In5P2As3 (Cm), at 6 GPa by r2SCAN -> V/N 25.2 Å3/atom
barium aluminum germanide (Ba2AlGe2) (Ibam), (110) face by r2SCAN -> work function Φ 2.22 eV
amorphous Si oxynitride with 16% N by r2SCAN (remark: a learned potential made the glass) -> static dielectric constant 4.38
tetragonal CdSnP2(110) deposited on tetragonal AlGaAs2(100) [zincblende (110)] by r2SCAN+rVV10 (remark: not checked against measurements) -> barrier height for holes going from CdSnP2 to AlGaAs2 -0.07 eV, barrier height for electrons going from AlGaAs2 to CdSnP2 -0.61 eV
CuSc/amorphous Al2O3 gate stack by r2SCAN with HSE06 band edges (remark: a learned potential made the glass; doubtful) -> ΦBp 4.966 eV
BaAg2F4 (I41/a) by r2SCAN -> Ag 4d orbital occupancy per atom 9.9, band center ε_4d − E_VBM of occupied Ag states -1.60 eV, Ba 5p orbital occupancy per atom 5.9, band center ε_5p − E_VBM of occupied Ba states -10.47 eV, F 2p orbital occupancy per atom 5.8, band center ε_2p − E_VBM of occupied F states -3.57 eV
Sc2PtCu2AuAl2 (P-4m2) by r2SCAN -> ħω_p 4.82 eV, RMS Fermi velocity 5.46 ×10⁵ m/s, ρλ 12.2 ×10⁻¹⁶ Ω m², plasma frequency along the direction where it is lowest 4.78 eV, highest plasma frequency ωp in any direction 4.84 eV, product of resistivity and electron mean free path along the most favourable axis 11.8 ×10⁻¹⁶ Ω m²
La2SnAs (Cmcm) by r2SCAN+rVV10 -> K0 65 GPa
lanthanum indium bismuth antimonide (LaInBiSb) (P2_1/m) by PBEsol -> resistivity of a square wire of width 8 nm at 300 K, including spin-orbit coupling 54.0 μΩ-cm
yttrium aluminum garnet (Y3Al5O12), aluminum self-interstitial by HSE06 (remark: further charges may be stable) -> 300 K emission peak width (FWHM) for capture of a VBM hole by the +2 charge state 0.92 eV
strontium copper oxide (SrCu2O4) (I4_1/a) by HSE06 -> calculated E_gap 2.31 eV
ScHfB4 (Immm), (134) surface by PBEsol -> work function Φ 3.81 eV
barium yttrium niobium oxide (Ba4YNb3O12) (Im-3m) by r2SCAN -> spectral position of the reflectivity minimum 720 nm, dip reflectance 2 %
Ga3NAs2 (I-4m2), +1.5% biaxial strain in the (001) plane, other dimensions held by r2SCAN0 -> calculated E_gap 1.07 eV
Zr-Ni-Al compound ZrNi5Al2 (I4/mmm) by r2SCAN -> elastic shear modulus 81.4 GPa, modulus of elasticity in tension 212 GPa, Poisson's ratio 0.30, calculated density 7.39 g/cm^3, B 180 GPa, elastic anisotropy index Aᵁ 0.97
La-Co-Ni compound La4CoNi (P2_1/m) by r2SCAN -> second-order elastic constant C11 76.8 GPa, second-order elastic constant C12 30.2 GPa, second-order elastic constant C13 25.1 GPa, second-order elastic constant C22 62.9 GPa, second-order elastic constant C23 23.7 GPa, second-order elastic constant C33 63.7 GPa
Gd3MgAlS7 (P63) by r2SCAN -> paramagnetic Curie–Weiss temperature -6.7 K
SrCaPt (Pnma), (101) surface, ending in SrPt over Sr by r2SCAN -> vertical relaxation of surface platinum (negative towards the centre of the slab) -0.46 Å, vertical relaxation of surface strontium (negative towards the centre of the slab) 0.12 Å
Zr-Co compound ZrCo (Pnma) by r2SCAN -> second-order elastic constant C11 144 GPa, second-order elastic constant C12 81.9 GPa, second-order elastic constant C13 108 GPa, second-order elastic constant C22 172 GPa, second-order elastic constant C23 117 GPa, second-order elastic constant C33 195 GPa
C5H7ON3S·3H2O (P-1), chromium replacing carbon by the study of a defect (r2SCAN+rVV10, along one configuration coordinate) -> full width at half height of the defect luminescence band at 300 K 0.65 eV, HR factor of the defect 13.4
inverse spinel NiMn2O4 (Imma) by r2SCAN+U and HSE06 -> optical dielectric constant 6.42, ionic dielectric constant 5.73, n 2.53, birefringence 0.186, R (below Eg) 0.188, αel 11.4 Å³ per formula unit
tetragonal CaHI(001) deposited on cubic CdTe(100) by r2SCAN+rVV10 with HSE06 band edges -> barrier height for holes going from CaHI to CdTe -1.62 eV, barrier height for electrons going from CdTe to CaHI 1.01 eV
CoTiF6 (R-3) by r2SCAN+U -> average frequency weighted by the Co partial VDOS 216 cm⁻¹, average frequency weighted by the Ti partial VDOS 366 cm⁻¹, average frequency weighted by the F partial VDOS 298 cm⁻¹
Ni-Rh-Al compound NiRhAl2 (Imm2), on the lattice of NiAgAl2 by r2SCAN -> nearest-neighbor distance averaged over all atoms 2.610 Å, mean distance d_avg of the 12 nearest atoms from the Rh site 2.728 Å
CaY2Cu (P4/mmm) by PBEsol -> elastic tensor component C13 27.57 GPa, elastic tensor component C33 59.37 GPa, elastic tensor component C44 20.33 GPa, free-carrier plasma energy averaged over all directions 2.695 eV, intraband plasma energy for polarisation parallel to the basal plane 2.726 eV, intraband plasma energy for polarisation parallel to the c axis 2.631 eV
ZrMoSe3Te (P3m1), +4.5% shear strain between [1-100] and [0001] by LDA (VWN) -> mean density of states in a window of roughly ±0.2 eV centred on EF 0.347 states/eV per atom
Bi3Rh3O11 (Pn-3), gap: HSE06, wavelength: 248, period: 100, width: 30, height: 150 by Meep, on r2SCAN -> polarization extinction ratio (PER) of the wire grid at 248 nm 49.7 dB, transmittance of the wire-grid polariser at a wavelength of 248 nm 40 %
NaZr2AsTe2 (R-3m) by r2SCAN+rVV10 -> main component Vzz of the EFG tensor at Te -0.15 ×10²¹ V/m², tellurium electric field gradient (EFG) asymmetry parameter 0.00
Zr-Zn compound Zr5Zn3 (P4/mmm) by r2SCAN -> ε2 at 3 eV excluding the intraband (Drude) term 16, ε2 at 5 eV excluding the intraband (Drude) term 7.4
sodium niobium oxide (Na5NbO5) (C2/c) by r2SCAN shifted to the HSE06 gap -> direct absorption edge (α = 1 μm⁻¹) 4.38 eV, calculated absorption edge offset above Eg 0.20 eV, direct absorption edge (α = 10 μm⁻¹) 5.52 eV, optical absorption coefficient for vertical transitions at a wavelength of 589 nm 0.00 per μm, limiting efficiency of a 0.5-micrometre-thick solar cell based on the direct absorption spectrum 0.0 %
CaAg(SO4)2 (P-1) by r2SCAN -> E above hull 36 meV per atom, atomisation energy per atom 4.46 eV atom⁻¹, calculated density 3.56 g/cm^3
AlB2-type UB2 by r2SCAN -> PDOS(EF) of uranium 6d orbitals per eV per atom of U 0.25, PDOS(EF) of uranium 5f orbitals per eV per atom of U 1.52, PDOS(EF) of boron 2p orbitals per eV per atom of B 0.067